## L12 HfPt₃
MACE-MPA-0 (machine-learned potential) results
unit cell volume: 65.23 Å³
number of formula units Z: 1

## Cu₂CdSnSeSTe₂ in Cm, no. 8
PET-MAD-S 1.6 (machine-learned potential) results
unit cell volume (Z = 2): 422.5 Å³
volume per atom: 26.41 Å³

## Ce₃PbB in Pm-3m, no. 221
GGA-PBE results
unit cell volume (5 atoms): 134.1 Å³

## Sc₃Au₂AlZn₃ in Cm, no. 8
GGA-PBEsol results
unit cell volume (Z = 2): 311.9 Å³
volume per atom: 17.33 Å³

## Ce₂Ru₂Al in Cmce, no. 64
MACE-MPA-0 (machine-learned potential) results
unit cell volume (Z = 4): 407.4 Å³

## Rb₂AgAu₃I₈ in C2/c, no. 15
r2SCAN+rVV10 results
unit cell volume: 2025 Å³
number of atoms in the cell: 56

## MgCd₄STe₄ in I-4m2, no. 119
SevenNet-l3i5 (machine-learned potential) results
unit cell volume: 675.0 Å³
number of formula units Z: 2

## La₃GaP₄ in Pmn2₁, no. 31
r2SCAN+rVV10 results
unit cell volume (80 atoms): 2078 Å³

## Pa3Sb4 in I-43d
GGA-PBE results
unit cell volume: 770.3 Å³
number of atoms in the cell: 28
volume per atom: 27.51 Å³

## Sn₃GeO₄ in Cm, no. 8
DFT-LDA results
unit cell volume: 252.4 Å³
number of formula units Z: 2

## Ge₃S₂Se in P-3m1, no. 164
GGA-PBEsol results
unit cell volume (6 atoms): 119.0 Å³

## Ca2La4Sn2ON in I4/mmm
GGA-PBEsol results
unit cell volume (20 atoms): 487.1 Å³
volume per atom: 24.36 Å³